Simulation summary

Formula; System; Method; Metastable (+2/+3) CTL above the VBM [eV]; Metastable (+2/+3) CTL below the CBM [eV]; Metastable (+1/+2) CTL above the VBM [eV]; Metastable (+1/+2) CTL below the CBM [eV]
monoclinic gallia; Ga_i; HSE06; 3.62; 0.56; 3.51; 0.67